DFT results

SrCu2SiAs in I4mm, constrained to the SrPd2SiAs lattice by PBEsol -> product of resistivity and electron mean free path along the c direction 19.59 10⁻¹⁶ Ω m²
Mg2Y3Ag in P4/mmm, constrained to the Mg2Sc3Ag lattice by r²SCAN -> product of resistivity and electron mean free path along the c direction 25.34 10⁻¹⁶ Ω m²
YPd2Al3 in P6/mmm, constrained to the YCu2Al3 lattice by PBEsol -> product of resistivity and electron mean free path along the c direction 11.52 10⁻¹⁶ Ω m²
MoGaSb in I4mm by r²SCAN -> product of resistivity and electron mean free path along the c direction 70.43 10⁻¹⁶ Ω m²